Simulation summary

At the r²SCAN level, Ru3MgSi2 (space group P4/mmm, #123) shows a formation energy of -0.50 eV per atom.

At the HSE12 level, ZrHf4C2N3(100) surface (space group C2/m, #12) (4.7 Å film) shows a work function φ of 4.19 eV.

At the r²SCAN + spin-orbit coupling level, IrLuSi (space group Pnma, #62) (remark: The undoped crystal's own electrons and holes change the coefficient by 10 μV/K or more up to 10²¹ per cm³ at 300 K, up to 10²¹ at 600 K and up to 10²¹ at 900 K, and the second set's often at heavier doping and lower temperature too. Those values, of which some even have their sign reversed, hang on the overlap, and on giving electrons and holes the same relaxation time. HSE06 gives these bands no gap) shows an intrinsic Seebeck coefficient at 300 K with DOS scattering of 1 μV/K, an intrinsic Seebeck coefficient at 600 K with DOS scattering of -7 μV/K and an intrinsic Seebeck coefficient at 900 K with DOS scattering of -15 μV/K.

According to r²SCAN, NbRbFr2Te4 (space group I-42m, #121) has a directionally averaged hole effective mass (harmonic mean) of 1.110 m_0.